Computed values

La5Si3 in I4/mcm
functional: DFT (r2SCAN)
E_f: -0.67 eV/atom

LaO12Sr3Ta3 in R3m
functional: DFT (r2SCAN)
E_f: -3.36 eV/atom

C16H22F4I2N2 in P-1
functional: r2SCAN+rVV10
E_f: -0.26 eV/atom

AsSSc in P4/nmm
functional: DFT (r2SCAN)
E_f: -1.51 eV/atom

marcasite-type ruthenium dinitride
functional: DFT (r2SCAN)
E_f: 0.26 eV/atom

CdF6Tc in R-3
functional: DFT (r2SCAN)
E_f: -2.48 eV/atom

Mg2O6ScW in C2/m
functional: DFT (r2SCAN)
E_f: -2.82 eV/atom

CoFeLaSi2 in I-4m2
functional: DFT (r2SCAN)
E_f: -0.55 eV/atom

HfNi5As in P4/mmm
functional: DFT (r2SCAN)
E_f: -0.35 eV/atom

FeNpRh2 in P4/mmm
functional: DFT (r2SCAN)
E_f: -0.45 eV/atom

Cs2GeSe4 in C2/m
functional: r2SCAN+rVV10
E_f: -0.94 eV/atom

MgLu2SiO6 in I4/m
functional: MACE-MPA-0 (machine-learned potential)
E_f: -3.24 eV/atom

AgAuCl6 in P312
functional: DFT (PBEsol)
E_f: -0.26 eV/atom

Ni3Pt in Pmmn
functional: DFT (r2SCAN)
E_f: -0.05 eV/atom

Ru3Rh6Pt2 in P-1
functional: DFT (r2SCAN)
E_f: 0.00 eV/atom

MoO6SiSr in P-1
functional: DFT (r2SCAN)
E_f: -2.78 eV/atom

ordered SrAg2Sn1.5Ge0.5 in P-4m2
functional: DFT (r2SCAN)
E_f: -0.32 eV/atom

At2HLa in P63/mmc
functional: PET-MAD-S 1.6+D3(BJ) (machine-learned potential)
E_f: -1.45 eV/atom

N2Ta3 in R-3c
functional: DFT (r2SCAN)
E_f: -1.06 eV/atom

Al2Au2Bi in I4/mmm
functional: DFT (r2SCAN)
E_f: -0.22 eV/atom

Hf4SnS9Te in P3m1
functional: rev-vdW-DF2
E_f: -1.39 eV/atom

Cu3Ti in Pm-3m
functional: DFT (PBEsol)
E_f: 0.13 eV/atom

GdO6V3 in P212121
functional: DFT (r2SCAN)
E_f: -2.94 eV/atom

HfO6V4 in Pnma
functional: r2SCAN+U
E_f: -2.56 eV/atom

Pu3Si2 in P21/c
functional: DFT (r2SCAN)
E_f: -0.57 eV/atom

roterbärite (BiCuPdSe3)
functional: DFT (r2SCAN)
E_f: -0.37 eV/atom

K3Dy2TmO6 in C2/m
functional: DFT (r2SCAN)
E_f: -3.06 eV/atom

Ag3CoCu2 in C2/m
functional: MACE-MPA-0 (machine-learned potential)
E_f: 0.22 eV/atom

KO2Sc in R-3m
functional: DFT (r2SCAN)
E_f: -3.02 eV/atom

ordered InSbTe0.5Se2.5 in Pm
functional: rVV10
E_f: -0.32 eV/atom

CoCu5 in P2/m
functional: optB86b-vdW
remark: doubtful: it includes the strain energy of another functional's geometry
E_f: 0.08 eV/atom

Mn3NpO6F2 in C2/m
functional: r2SCAN+U
E_f: -2.56 eV/atom